[HSE06 hybrid DFT] In₂TlCsTe₄ (C2/c): calculated least direct gap = 1.94 eV, calculated band gap with spin-orbit coupling = 1.66 eV
[HSE06 hybrid DFT] PbBa₃Cl₄F₄ (P4mm): calculated least direct gap = 5.60 eV
[G₀W₀@r2SCAN] Pb₂NbO₈Se₂Cl (P2₁), r2SCAN-optimized structure: calculated least direct gap = 4.46 eV
[HSEsol] ZrThRbP₃ (P2₁/m): calculated least direct gap = 0.65 eV, calculated band gap with spin-orbit coupling = 0.57 eV, density = 5.43 g/cm³, energy above competing phases = 111 meV/atom